Calculations on Ti2O4·3H2O (No. 5) with r²SCAN+rVV10 yield a unit cell volume of 245.4 Å³ and a number of atoms in the cell of 30.

With rigid-ion Morse (force field), we obtain for strontium zirconium oxide (No. 63) a unit cell volume of 563.0 Å³ and a number of atoms in the cell of 40.

With PBE+D3(BJ), we obtain for GaTeCl (No. 58) a unit cell volume (12 atoms) of 341.7 Å³.

With r²SCAN+U, we obtain for CoPtGa2O6 (No. 162) a unit cell volume (Z = 3) of 319.2 Å³.

With r²SCAN+rVV10, we obtain for NiSe6IBr (No. 1) a unit cell volume of 242.3 Å³ and a number of formula units Z of 1.

Calculations on BaCaZn2Sn2 (No. 164) with PET-OMat-S (machine-learned potential) (remark: doubtful: it relaxed to a cell whose proportions differ from the given one's by over 8%) yield a unit cell volume of 168.1 Å³ and a number of formula units Z of 1.

Calculations on Y2ScGaO6 (No. 148) with DFT-PBEsol yield a unit cell volume (hexagonal axes) of 354.4 Å³, a number of formula units Z of 3 and a volume per atom of 11.81 Å³.

With DFT-r2SCAN, we obtain for InGaF4 (No. 62) a unit cell volume of 399.4 Å³, a number of formula units Z of 4 and a volume per atom of 16.64 Å³.